Computed values

an optimally tuned hybrid (PBE-based, with a spin-orbit correction) gives Mg2HgCdSe4 in I-42m a calculated difference between the minimum direct gap and the fundamental gap with the optimally tuned hybrid functional of 0.00 eV.
an optimally tuned hybrid (PBE-based, with a spin-orbit correction) gives MoO3-II a calculated difference between the minimum direct gap and the fundamental gap with the optimally tuned hybrid functional of 0.91 eV.
an optimally tuned hybrid (PBE-based, with a spin-orbit correction) gives cubic KTaO3 a calculated difference between the minimum direct gap and the fundamental gap with the optimally tuned hybrid functional of 0.56 eV.